DFT results

At the r2SCAN+U level, spinel Ga2MnO4(110) surface (top layer a half layer of Ga, then O) shows a local moment on the manganese atoms nearest the surface of 4.05 μ_B. According to r2SCAN, Cr5Ba5O14(10-10) surface [No. 164] (top layer O (out of Ba2CrO2), then Ba2CrO (out of Ba2CrO2) and O) has a local moment on the chromium atoms nearest the surface of 0.52 μ_B. At the r2SCAN level, SnAuGd(10-10) surface [No. 186] (top layer a half layer of Gd, then AuSn) shows a local moment on the gadolinium atoms nearest the surface of 7.13 μ_B. At the r2SCAN level, W2CuLi2O8(2-10) surface [No. 2] (top layer O (out of CuO4), then LiO2, W, CuO3 (out of CuO4) and W) shows a local moment on the copper atoms nearest the surface of 0.65 μ_B. At the r2SCAN+rVV10 level, pyrite-type MnTe2(100) surface [No. 205] (top layer Te, then Mn) shows a local moment on the manganese atoms nearest the surface of 4.34 μ_B. According to r2SCAN, the (10-1) surface of Sr3IrO6 [P21/c] (ending in O over O) has a local moment on the iridium atoms nearest the surface of 1.01 μ_B. At the r2SCAN level, the (110) surface of NiAlCr4S8 [F-43m] (ending in S (out of CrS2) over CrS (out of CrS2), NiAlCr2S4 and CrS2) shows a local moment on the chromium atoms nearest the surface of 2.67 μ_B and a local moment on the nickel atoms nearest the surface of 0.80 μ_B. At the r2SCAN+U+rVV10 level, NiCsBr3(10-11) surface [No. 194] (top layer 0.5 Br (out of 2 Br), then a half layer of Ni, 1.5 Br (out of 2 Br) and CsBr) shows a local moment on the nickel atoms nearest the surface of 1.63 μ_B. According to r2SCAN, CuCs2F6(101) surface [No. 139] (top layer Cs, then 3 F) has a local moment on the copper atoms nearest the surface of 0.52 μ_B. At the r2SCAN level, GdSO5H(001) surface [No. 14] (top layer O, then H, 2 O and S) shows a local moment on the gadolinium atoms nearest the surface of 6.88 μ_B. According to r2SCAN+rVV10, VTe(001) surface [No. 129] (top layer Te, then 2 V) has a local moment on the vanadium atoms nearest the surface of 1.75 μ_B. At the r2SCAN level, the (010) surface of GdP5 [P21/m] (ending in half a plane of GdP over P) shows a local moment on the gadolinium atoms nearest the surface of 7.00 μ_B. At the r2SCAN level, Ti2LaCaO6(010) surface [No. 31] (top layer 2 O, then Ca) shows a local moment on the titanium atoms nearest the surface of 0.23 μ_B. According to r2SCAN, Ga3Co2(0001) surface [No. 164] (top layer Ga, then Co) has a local moment on the cobalt atoms nearest the surface of 0.23 μ_B. At the r2SCAN level, orthorhombic perovskite IrCaO3(001) surface (top layer 2 O, then O) shows a local moment on the iridium atoms nearest the surface of 0.49 μ_B. According to r2SCAN+U, Fe3CaO5(130) surface [No. 63] (top layer CaO, then 2 O) has a local moment on the iron atoms nearest the surface of 3.84 μ_B. According to r2SCAN, CuLa2O4(010) surface [No. 64] (top layer O, then La) has a local moment on the copper atoms nearest the surface of 0.51 μ_B. At the r2SCAN level, CrNbP(001) surface [No. 62] (top layer Cr, then P) shows a local moment on the chromium atoms nearest the surface of 3.45 μ_B. At the r2SCAN level, CuBaO2(010) surface [No. 63] (top layer O, then Ba) shows a local moment on the copper atoms nearest the surface of 0.45 μ_B. According to r2SCAN, PtCu2O5(001) surface [No. 15] (top layer a half layer of O, then a half layer of Pt, a half layer of O and O) has a local moment on the oxygen atoms nearest the surface of 0.27 μ_B. At the r2SCAN+U level, SrV2O9P2(100) surface [No. 62] (top layer Sr, then O, a half layer of O and P) shows a local moment on the vanadium atoms nearest the surface of 1.37 μ_B. According to r2SCAN+U, the (010) surface plane of purpurite (MnPO4) (top layer O, then MnPO2) has a local moment on the manganese atoms nearest the surface of 3.29 μ_B.